Computed values

Task: estimate the DFT (PBE) result for MgO (Fm-3m).
Answer: static permittivity 11.2
Experimentally, it has a static permittivity of 9.8 (at 10 GHz).

Task: estimate the r2SCAN+rVV10 result for V2O5(001) on hexagonal MoS2(0001).
Answer: work of separation 0.211 J/m², shortest distance across 2.83 Å and interface dipole 1.72 eV

Q: What does HSE06 with r2SCAN's spin-orbit shift give for WSTe on WSSe?
A: The calculated lower sheet's gap is 1.904 eV and the calculated upper sheet's gap is 1.649 eV.

Task: estimate the r2SCAN+rVV10 shifted to the HSE06 gap result for Li2AgYBr6 (C2, #5).
Answer: refractive index at 589 nm (along c) 1.93, refractive index at 589 nm (perpendicular to the bc plane) 1.94 and refractive index at 589 nm (along b) 1.94

Task: estimate the HSE12s result for MgBeZnTe3 (Imm2, #44).
Answer: calculated band gap 2.86 eV

Q: What does r2SCAN+U give for CoF2 (Pa-3)?
A: The Neel temperature is 10 K, the mean field temperature is 29 K, the Curie Weiss temperature is -85 K and the magnon bandwidth is 9.7 meV.
In the lab, CoF2 (P42/mnm) shows a Curie-Weiss temperature of -53 K. In the lab, CoF2 (rutile, P42/mnm) shows a Néel temperature of 38 K (approximate).

Task: estimate the r2SCAN+rVV10 result for TaN(10-10) (P-6m2) on Zn2SiO4(11-20).
Answer: shortest distance across 2.01 Å and interface dipole 0.01 eV

Task: estimate the r2SCAN meta-GGA result for rhodium ditelluride (C2/m, #12).
Answer: mean Bader charge (Rh) -0.19 e and mean Bader charge (Te) 0.10 e

Q: What does r2SCAN meta-GGA give for Zr2Mo2C3 (R-3m, #166) (rich: C)?
A: The surface energy of the lowest termination of the easiest face at the C-rich limit is 1.58 J/m² and the work function of the lowest termination of the easiest face at the C-rich limit is 3.72 eV.

Task: estimate the HSE06+D3 result for Ag3CuTeS (P4332).
Answer: net moment 0.00 μB/atom

Task: estimate the HSE06 hybrid DFT result for Ti4W5 (I4/mmm) (+2.4% uniaxial strain along [100]).
Answer: calculated band gap 0.00 eV

Task: estimate the r2SCAN+U result for Na2CaPuF8 (I-4m2, #119).
Answer: energy above hull 0.0 meV/atom and density 4.98 g/cm³

Q: What does r2SCAN meta-GGA give for the 189Os Mössbauer effect in Ta3NbOs2 (Cmmm, #65)?
A: The isomer shift against a source of ¹⁸⁹Ir (Os) is -0.87 mm/s.

Task: estimate the r2SCAN meta-GGA result for the rhombohedral lanthanum ferrite(12-32) surface (R-3c, #167).
Answer: surface energy 1.17 J/m2

Task: estimate the r2SCAN meta-GGA result for Y3Pt8Ag (R3m, #160).
Answer: resistivity times mean free path along worst axis 15.4 ×10⁻¹⁶ Ω m²

Q: What does HSE06 hybrid DFT give for LaCuMg2S4 (Cmcm, #63)?
A: The calculated band gap is 2.03 eV.

Q: What does r2SCAN with HSE06 band edges give for a H(i) center in BaHfN2 (P4/nmm, #129)?
A: The transition level above valence band (+1/-1) is 1.94 eV.

Task: estimate the DFT (PBEsol) result for TiNbWCu (Pmmm, #47) (remark: without LO-TO splitting).
Answer: top optical phonon 267 cm-1

Task: estimate the r2SCAN+rVV10 result for C14H28N4O18S2V2 (P-1, #2).
Answer: quadrupole coupling size (S) 5.20 MHz and highest NQR line (S) 2.66 MHz

Q: What does r2SCAN meta-GGA give for Y4Cu2ZnAl (R-3m, #166)?
A: The colour CIELAB (L*) is 73, the colour CIELAB (a*) is 1, the colour CIELAB (b*) is 4 and the colour CIELAB (C*) is 4.

Task: estimate the r2SCAN meta-GGA result for MgZrN2 (Pnma, #62).
Answer: energy above hull 41 meV/atom, cohesive energy 5.81 eV/atom and density 4.49 g/cm³

Task: estimate the r2SCAN meta-GGA result for YPt3As (I4mm, #107) (remark: metallic, and in good metals electrons carry most of the heat).
Answer: bulk over shear modulus 3.31, longitudinal sound speed 4.16 km/s, transverse sound speed 1.93 km/s, mean sound speed 2.17 km/s, Debye temperature 246 K and minimum lattice thermal conductivity 0.64 W/(m K)

Task: estimate the r2SCAN meta-GGA result for La2Pt4Sn3Sb (P-4m2, #115).
Answer: density 11.1 g/cm³

Q: What does r2SCAN+rVV10 give for C12H12F5NO4Ti (P-1)?
A: The hole mass (at 4° from a) is 9.9 m_e and the hole mass (at 6° from c) is 37 m_e.

Q: What does r2SCAN+rVV10 give for KPbCuCl6 (C2)?
A: The nearest neighbours (Cu–Cl) is 2.29 Å, the nearest neighbours (Pb–Cl) is 2.62 Å and the nearest neighbours (K–Cl) is 3.08 Å.

Q: What does DFT (PBEsol) give for CsBe4P3 (P4/mmm, #123) (+2% uniaxial strain along [100], other dimensions held) (remark: doubtful)?
A: The mean electronic relative permittivity is 8.741 and the long-wavelength refractive index (mean over directions) is 2.957.

Q: What does r2SCAN meta-GGA give for LaCoZn (C2/m, #12)?
A: The shear modulus is 18.4 GPa, the Young's modulus is 49.7 GPa, the Poisson ratio is 0.35, the density is 7.03 g/cm³, the hydrostatic bulk modulus is 48.0 GPa and the universal anisotropy index is 3.4.

Q: What does r2SCAN+rVV10 with HSE06 band edges give for MnTiO3(0001) on Li3P(0001)?
A: The valence offset (film less substrate) is -1.41 eV and the conduction offset (film less substrate) is 0.66 eV.

Q: What does r2SCAN+rVV10 give for Ba3SrS (Pm-3m, #221)?
A: The electrons per atom (filled shells, Ba 5p) is 6.0, the band centre from the Fermi level (filled shells, Ba 5p) is -14.67 eV, the electrons per atom (filled shells, S 3p) is 5.5 and the band centre from the Fermi level (filled shells, S 3p) is -3.84 eV.

Task: estimate the r2SCAN+rVV10 shifted to the HSE06 gap result for KNa2MnS4 (I-42m, #121).
Answer: calculated onset above band gap 0.22 eV, onset of direct absorption at 10 per μm 2.16 eV, direct absorption at 589 nm 6.1 per μm and efficiency of an ideal solar cell 0.5 μm thick by direct absorption 20.7 %

Task: estimate the r2SCAN + spin-orbit coupling result for holes in Cs2Te (Pnma).
Answer: Seebeck coefficient at 900 K (doping 1e+18 per cm³) 768 μV/K, Seebeck coefficient at 900 K (doping 1e+19 per cm³) 569 μV/K, Seebeck coefficient at 900 K (doping 1e+20 per cm³) 372 μV/K and Seebeck coefficient at 900 K (doping 1e+21 per cm³) 181 μV/K

Task: estimate the DFT-LDA result for a Cr(In) center in Pd3In (Pm-3m, #221) (1 in 8) (remark: doubtful: it includes the strain energy of another functional's geometry).
Answer: substitution energy 1.65 eV